{"compound": "SrS₂", "space_group": "I4/mcm", "method": "DFT (r2SCAN)", "entropy at 298.15 K [J/(mol K)]": 96.39}
{"compound": "LiCm2IrO6", "space_group": "P21/c", "method": "DFT (r2SCAN)", "energy above hull [meV/atom]": 0.0, "cohesive energy [eV/atom]": 5.79, "states at Fermi level [per eV per atom]": 0.16, "unenhanced Sommerfeld coefficient [×10⁻⁴ k_B/K per atom]": 0.47, "density [g/cm³]": 11.04, "net moment [μB per formula unit]": 12}